Calculated properties

When electrons as charge carriers in AgIn3As2S2 (P-4m2) is calculated with r2SCAN+SOC (remark: The undoped crystal's own electrons and holes change the coefficient by 10 μV/K or more up to 10¹⁸ per cm³ at 600 K and up to 10¹⁹ at 900 K, and the second set's often at heavier doping and lower temperature too. Those values hang on the gap, and on giving electrons and holes the same relaxation time. r2SCAN usually makes a gap too narrow), the maximum S²σ/τ at 600 K for abs(S) ≥ 100 μV/K is 2.2 ×10¹⁰ W/(m K² s) and the maximum S²σ/τ at 900 K for abs(S) ≥ 100 μV/K is 4.4 ×10¹⁰ W/(m K² s).